Calculated properties

With MACE-MPA-0 (machine-learned potential), we obtain for Pt2Si (space group I4/mmm) (-1% biaxial strain in the (001) plane) (remark: doubtful) an E_strain of 1.805 meV per atom and a direction-averaged in-plane stress σip (positive for tension) of -1.790 GPa.